First-principles data

crystal & symmetry & method & result \\
\hline
orthorhombic MgVSiO$_{4}$ & #74 & r2SCANh & unit-cell volume 268.8 Å³; number of atoms in the cell 28 \\
face-centered cubic Re & - & PBEsol & unit-cell volume 58.41 Å³; number of atoms in the cell 4 \\
NbRh2 & Fd-3m & r2SCAN & unit-cell volume (24 atoms) 370.5 Å³ \\
orthorhombic CdHg$_{2}$Zn$_{2}$S$_{5}$ & #44 & PBEsol & unit-cell volume 457.3 Å³; number of formula units Z 2 \\
monoclinic Ta$_{2}$MoSeS$_{5}$ & #8 & r2SCAN+rVV10 & unit-cell volume (18 atoms) 350.1 Å³ \\
In5SnSb3Te & P1 & HSE06 & unit-cell volume (10 atoms) 356.5 Å³ \\
Co & Fm-3m & EAM (force field) & unit-cell volume 45.28 Å³; number of atoms in the cell 4; volume per atom 11.32 Å³ \\
orthorhombic ScIn$_{3}$AlN$_{5}$ & #44 & HSE06 & unit-cell volume 282.2 Å³; number of atoms in the cell 20 \\
Cd3SSeTe & P3m1, trigonal & MACE-MPA-0 (machine-learned potential) & unit-cell volume 185.8 Å³; number of formula units Z 1 \\
orthorhombic Au$_{3}$Cd$_{3}$AlAs & #25 & SevenNet-0 (machine-learned potential) & unit-cell volume 158.0 Å³; number of atoms in the cell 8; volume per atom 19.75 Å³ \\
CuPt-ordered GaInSb2 & R3m & PET-OMat-S (machine-learned potential) & unit-cell volume (hexagonal axes) 399.8 Å³; number of atoms in the cell 12 \\
Cs2FCl & R-3m & revPBE+D3(BJ) & unit-cell volume (hexagonal axes) 430.1 Å³; number of formula units Z 3 \\